DFT results

- Pt5Cu7 (Cmmm, orthorhombic), same cell size and shape as Ni5Cu7: HSE12s DOS within ~0.4 eV of EF 0.407 states/eV per atom
- In7N2P2Sb3 (R3m, rhombohedral): DFT (r2SCAN) DOS within ~0.4 eV of EF 0.117 states/eV per atom